Q: What does r²SCAN give for tetragonal Lu₂TaNbO₈ [I-4] (remark: doubtful: the cell and its end members may not have kept one structure)?
A: The ΔH_mix relative to LuNbO₄ (I41/a) and LuTaO₄ (I41/a) is 0.106 meV/atom.